First-principles data

According to r2SCAN, ThPtIn (P-62m) has a net moment of 0.00 μB/formula unit.
At the HSE06 level, RhAg2 (I4/mmm) (remark: another spin order may be lower) shows a net moment of 1.18 μB/formula unit.
According to r2SCAN, MoMnCo2 (Fm-3m) has a net moment of 6.74 μB/formula unit.
At the GAM level, MnFe4Co4Ni (P4mm) (remark: another spin order may be lower) shows a net moment of 21.12 μB/formula unit.